DFT results

A neutral missing O atom (Va(O)) (3-fold site) in bismuth orthovanadate (BiVO4) (Pnna, orthorhombic) (supercell of 48 atoms) was studied in CAM-B3LYP, where its theoretical widest gap near the Fermi level equals 4.295 eV and its theoretical gap between filled and empty levels equals 4.295 eV. Ag incorporated on the Cu sublattice (Ag(Cu)) (site 1 of 2) in francium rubidium copper telluride FrRbCu2Te2 (Cm, monoclinic) (1 out of 12) was studied in DD-r2SCANH, where its theoretical widest gap near the Fermi level equals 1.777 eV and its theoretical gap between filled and empty levels equals 1.777 eV. Within HSE06, Be incorporated on the Ga sublattice (Be(Ga)) (site 2 of 3) in indium gallium arsenide InGa2As3 (P-4m2, tetragonal) (1 out of 8) is found to have a theoretical widest gap near the Fermi level of 0.904 eV and a theoretical gap between filled and empty levels of 0.000 eV. Within HSE06+D3(BJ), tetradymite-type Bi2Te2Se is found to have a theoretical widest gap near the Fermi level of 0.781 eV and a theoretical gap between filled and empty levels of 0.781 eV. Measurements on it find a band gap of 0.3 eV (n-type).